BaYCuFeO5 [P4mm] was studied in r2SCAN+U, where its Fe c-axis RMS displacement at 298 K equals 0.068 angstrom, its rms vibrational amplitude of iron in a direction perpendicular to c at 298 K equals 0.064 angstrom, its O c-axis RMS displacement at 298 K equals 0.097 angstrom and its rms vibrational amplitude of oxygen in a direction perpendicular to c at 298 K equals 0.079 angstrom. Within DFT (r2SCAN), TiNbNi2Si4 [P4mm] is found to have a nearest-neighbour Ni–Si distance of 2.29 angstrom, a smallest silicon–silicon separation d_min of 2.52 angstrom, a nearest-neighbour Ti–Si distance of 2.64 angstrom and a nearest-neighbour Nb–Si distance of 2.67 angstrom. Within evGW0@r2SCAN, ordered CdS0.25Se0.75 [Pm] (+0.8% biaxial strain in the (001) plane) is found to have a calculated band-gap energy of 1.45 eV. Sr3CoON2 [P4/mmm] was studied in r2SCAN and HSE06, where its ωLO,max equals 802 cm⁻¹. crystalline Mo3ZrN4/a-HfO2, with 2 interfacial O atoms per nm² was studied in DFT (r2SCAN) (remark: a learned potential made the glass), where its electrode work function (WF) after interface cleavage equals 4.777 eV and its unrelaxed work of adhesion equals 4.132 J m-2. RaSiN2 [Cmce] was studied in r2SCAN+D4, where its volume per atom equals 16.0 Å³ per atom. Within r2SCAN+U+rVV10, O3-type sodium ferrite is found to have an E_f of -1.80 eV per atom. Experiment gives NaFeO2 (R-3m) a formation enthalpy of -698 kJ/mol (trigonal, 298 K). Sc2Ti2O7(110) surface [C2/m] (O-terminated, with O and Sc beneath, from the bulk band edges) was studied in hybrid DFT (HSE06), where its CBM depth below vacuum equals 3.33 eV. AgGaCl3Br [P1] was studied in HISS, where its frequency of the lowest Γ-point optical mode (negative values denote imaginary frequencies) equals 23.93 cm⁻¹. Within hybrid DFT (HSE06), NaCuHf2Se5 [Cmcm] is found to have a calculated band-gap energy of 1.26 eV. Within r2SCAN with HSE06 band edges, phosphorus at the sulfur position in 6H-zinc sulfide (site 2b at 1/3 2/3 0.29, in the growth that favours it most) is found to have a defect formation enthalpy with the Fermi energy at midgap of 0.60 eV. Hole carriers in barium oxychloride [P63mc] was studied in r2SCAN + spin-orbit coupling (remark: The holes are so heavy that they may hop rather than move in bands, which the calculation assumes), where its peak thermoelectric power factor per relaxation time at 300 K equals 4.8 ×10¹⁰ W/(m K² s), its peak thermoelectric power factor per relaxation time at 600 K equals 3.6 ×10¹⁰ W/(m K² s) and its peak thermoelectric power factor per relaxation time at 900 K equals 2.7 ×10¹⁰ W/(m K² s).